BaMn2Ge2 (space group I4/mmm, tetragonal) / PBEsol / phonon-limited resistivity at 300 K 79.0 μΩ cm
CoSbTe (space group Pmn21, orthorhombic) / r2SCAN / phonon-limited resistivity at 300 K 27.0 μΩ cm
Nb6Ni16Ge7 (space group Fm-3m) / r2SCAN / phonon-limited resistivity at 300 K 96.0 μΩ cm
Ti2Au2C (space group R-3m, rhombohedral) / r2SCAN / phonon-limited resistivity at 300 K 54.6 μΩ cm